First-principles data

Q: What does r²SCAN give for PdF4 in P212121?
A: The conduction-band effective mass is 7.60 m_0.

Task: estimate the r²SCAN result for Ba2Ag5Zn5 in Amm2.
Answer: Ba 5d partial density of states at the Fermi level per eV per Ba atom 1.00, Ag 4d partial density of states at the Fermi level per eV per Ag atom 0.042 and Zn 3d partial density of states at the Fermi level per eV per Zn atom 0.008

Q: What does r²SCAN give for Cd2Mg3SSe4 in R3m?
A: The lowest optical phonon frequency at Γ (imaginary shown as negative) is 27.90 cm^-1.

Q: What does HSE06 give for Na3TlPd10Se12 in Amm2?
A: The volume is 24.0 Å³/atom.

Q: What does GGA-PBEsol give for TaW3Ni2 in Cmmm?
A: The E_f is 0.01 eV atom⁻¹.

Task: estimate the r²SCAN result for CaPt2Al2 in P4/nmm.
Answer: V_zz at the Ca nucleus 1.56 ×10²¹ V/m², electric field gradient asymmetry η at the calcium nucleus 0.00, absolute value of eQV_zz/h at the calcium nucleus 1.54 MHz and frequency of the uppermost Ca NQR line 0.330 MHz

Task: estimate the r²SCAN result for SrMnGe in P4/nmm.
Answer: energy separation to the next valence band of the same spin 0.00 eV

Q: What does r²SCAN give for SrScRhS4 in P21/m?
A: The calculated band gap E_g is 1.49 eV.

Task: estimate the GGA-PBEsol result for NaGaSi in P63/mmc.
Answer: elastic modulus C33 35.95 GPa, elastic modulus C44 11.48 GPa, Poisson's ratio (Voigt–Reuss–Hill average) 0.220, polycrystalline longitudinal elastic wave velocity v_l 4.985 km/s, aggregate shear-wave velocity V_S 2.986 km/s and θ_D from elastic constants 349.6 K

Q: What does r²SCAN+rVV10 with HSE06 band edges give for WSe2(0001) covered by body-centered cubic W(111) (remark: this method failed a lab check: a barrier's change between two metals on one substrate)?
A: The n-type barrier height is 0.612 eV and the p-type barrier height is 0.803 eV.

Q: What does r²SCAN give for MnP-type NiSi?
A: The Ni 3d partial density of states at the Fermi level per eV per Ni atom is 0.25 and the Si 3p partial density of states at the Fermi level per eV per Si atom is 0.17.

Q: What does r²SCAN give for V7Cr in I4/mmm?
A: The N(E) within ~0.4 eV of E_F is 1.479 states/eV per atom.

Task: estimate the r²SCAN result for Y4Fe4Co12B3C in P-6m2.
Answer: B 2p PDOS per atom integrated over occupied states 2.8, band center ε_2p − E_F of occupied B states -4.15 eV, C 2p PDOS per atom integrated over occupied states 3.5 and band center ε_2p − E_F of occupied C states -5.22 eV

Q: What does r²SCAN give for CsPtNpO6 in Imma?
A: The mean atoms-in-molecules (AIM) basin volume for Cs is 37.0 Å^3, the mean atoms-in-molecules (AIM) basin volume for Pt is 12.0 Å^3, the mean atoms-in-molecules (AIM) basin volume for Np is 13.7 Å^3 and the mean atoms-in-molecules (AIM) basin volume for O is 14.2 Å^3.

Q: What does r²SCAN give for UPd2Ge2 in I4/mmm?
A: The V_zz at the Pd nucleus is -0.92 ×10²¹ V/m², the electric field gradient asymmetry η at the palladium nucleus is 0.80, the absolute value of eQV_zz/h at the palladium nucleus is 14.6 MHz, the frequency of the uppermost Pd NQR line is 4.00 MHz, the V_zz at the Ge nucleus is 5.54 ×10²¹ V/m² and the electric field gradient asymmetry η at the germanium nucleus is 0.19.

Task: estimate the HSE06 result for SrZnSiS4 in Ama2.
Answer: calculated band gap E_g 4.10 eV

Q: What does r²SCAN give for CsC4O2N2H3S in C2/m?
A: The mean atoms-in-molecules (AIM) basin volume for Cs is 37.7 Å^3, the mean atoms-in-molecules (AIM) basin volume for C is 8.2 Å^3, the mean atoms-in-molecules (AIM) basin volume for O is 17.9 Å^3, the mean atoms-in-molecules (AIM) basin volume for N is 14.5 Å^3, the mean atoms-in-molecules (AIM) basin volume for H is 3.6 Å^3 and the mean atoms-in-molecules (AIM) basin volume for S is 34.8 Å^3.

Q: What does HSE06 with spin–orbit coupling give for the GaPSb (Sb content 12.5%)/GaP heterojunction, strained to GaP (001)?
A: The E_c(GaP) - E_c(GaP0.875Sb0.125) is 0.108 eV, the E_v(GaP0.875Sb0.125) - E_v(GaP) is 0.461 eV, the calculated energy gap of GaP0.875Sb0.125 is 1.650 eV and the calculated energy gap of GaP is 2.218 eV.

Q: What does r²SCAN give for K4CuV5O15Cl in P4?
A: The net magnetization is 0.04 Bohr magnetons per atom.

Task: estimate the r²SCAN result for DyFeB4 in P4/mmm.
Answer: volume 10.1 Å³/atom

Task: estimate the GGA-PBEsol result for MgSiN2 in Cm.
Answer: volume 10.7 Å³/atom

Q: What does r²SCAN give for YNb2N4 in Cmcm?
A: The stiffness matrix element C11 is 508 GPa, the stiffness matrix element C12 is 149 GPa, the stiffness matrix element C13 is 134 GPa, the stiffness matrix element C22 is 456 GPa, the stiffness matrix element C23 is 183 GPa and the stiffness matrix element C33 is 402 GPa.

Q: What does PBEsol+D3 give for BaZnBiF in P4/nmm?
A: The lowest optical phonon frequency at Γ (imaginary shown as negative) is 23.20 cm^-1.

Task: estimate the GGA-PBEsol result for V3NbC2N2 in Pmm2.
Answer: E_f -0.71 eV atom⁻¹